Computed values

AlCr2Se4 (space group Fd-3m, #227) by r2SCAN+SOC => orbital moments (spins along a, Cr) -0.007 μB, orbital moments (spins along a, Se) 0.003 μB
ScCoBN (space group P4/nmm) by r2SCAN+SOC => orbital moments (spins along c, Co) 0.006 μB, orbital moments (spins along a, Co) 0.007 μB
V2MoPd (space group P4/mmm) by r2SCAN+SOC => orbital moments (spins along c, V) -0.013 μB, orbital moments (spins along c, Pd) 0.005 μB, orbital moments (spins along a, V) -0.008 μB, orbital moments (spins along a, Pd) 0.005 μB
O3-type NaCrO2 by r2SCAN+SOC => orbital moments (spins along [0.50 1 −0.01], Cr) -0.022 μB
FeCoRhPt (space group I-4m2, #119) by r2SCAN+SOC => orbital moments (spins along c, Co) 0.071 μB, orbital moments (spins along a, Co) 0.077 μB
Fe3AlC (space group R-3m, #166) by r2SCAN+SOC => orbital moments (spins along a, Fe) 0.050 μB
CoNi4Ga5 (space group P4/mmm, #123) by r2SCAN+SOC => orbital moments (spins along c, Co) 0.026 μB
YMnAu4 (space group P4/mmm, #123) by r2SCAN+SOC => orbital moments (spins along c, Y) 0.000 μB